rhombohedral tin lead silicide Sn2Pb9Si5 (space group R3m); r²SCAN; density: 8.154 g/cm³; mean distance to the nearest neighbour: 2.862 Å; lattice constant a: 3.510 Å; lattice constant c: 128.4 Å; mean distance from the Pb site to its 4 nearest neighbours: 3.246 Å